Calculated properties

Au4NiGa (space group #65) was studied in r2SCAN+rVV10, where its conventional cell volume (12 atoms) equals 187.3 Å³ and its volume per atom equals 15.61 Å³.